CdAlSbTe (space group R3m) was studied in r2SCAN's harmonic phonons, and in part a learned potential's expansion of a structure that it relaxed and DFT didn't, where its zero-point renormalization of the band gap (r2SCAN phonons) equals -64 meV, its E_g(300 K) − E_g(static) with r2SCAN phonons equals -163 meV and its band gap temperature coefficient near 300 K (r2SCAN phonons) equals -0.453 meV/K.